First-principles data

DFT (PBEsol) predicts that monoclinic GaAlO3 in Cm has a volume of the conventional unit cell of 200.0 Å³ and a number of atoms in the cell of 20.